DFT results

r²SCAN+rVV10 gives tetragonal AgHoTe$_2$ (P$\bar{4}$2$_1$m) an elastic stiffness C11 of 72.2 GPa, an elastic stiffness C12 of 35.1 GPa, an elastic stiffness C13 of 40.0 GPa, an elastic stiffness C33 of 67.1 GPa, an elastic stiffness C44 of 28.6 GPa and an elastic stiffness C66 of 40.2 GPa. r²SCAN+rVV10 predicts that monoclinic C$_2$H$_{10}$AlB$_5$N$_2$O$_{10}$ (Pc) has an elastic stiffness C11 of 153 GPa, an elastic stiffness C12 of 24.3 GPa, an elastic stiffness C13 of 37.4 GPa, an elastic stiffness C22 of 37.7 GPa, an elastic stiffness C23 of 25.8 GPa and an elastic stiffness C33 of 51.3 GPa. r²SCAN gives rhombohedral Nb$_3$HfO$_6$ (R$\bar{3}$) an elastic stiffness C11 of 245 GPa, an elastic stiffness C12 of 114 GPa, an elastic stiffness C13 of 104 GPa, an elastic stiffness C33 of 234 GPa, an elastic stiffness C44 of 87.4 GPa and an elastic stiffness C14 of 23.9 GPa. r²SCAN gives tetragonal Ga$_2$ZnS$_4$ (P$\bar{4}$2m) an elastic stiffness C11 of 89.1 GPa, an elastic stiffness C12 of 53.4 GPa, an elastic stiffness C13 of 39.9 GPa, an elastic stiffness C33 of 83.2 GPa, an elastic stiffness C44 of 44.7 GPa and an elastic stiffness C66 of 58.1 GPa.